Computed values

| formula | space group | theory | result |
|---|---|---|---|
| MgCd4TeSe4 | I-4m2, no. 119 | r2SCAN meta-GGA | conventional cell volume 589.2 Å³; number of formula units Z 2 |
| AuAg4 | Immm, no. 71 | HISS | conventional cell volume (10 atoms) 176.5 Å³ |